Within WC, CaY2Au3 (P4/mmm, tetragonal) is found to have a conventional cell volume of 136.3 Å³ and a number of formula units Z of 1.

Within r2SCAN meta-GGA, TiNb15Co16Ge12Si4 (Pm) is found to have a conventional cell volume (48 atoms) of 659.0 Å³ and a volume per atom of 13.73 Å³.